{"compound": "SbAlN₂", "space_group": "#166", "method": "BLYP", "cell volume V (hexagonal axes, Z = 3) [Å³]": 154.0}
{"compound": "1T-germanium diiodide", "method": "rev-vdW-DF2", "cell volume V [Å³]": 107.1, "number of atoms in the cell": 3}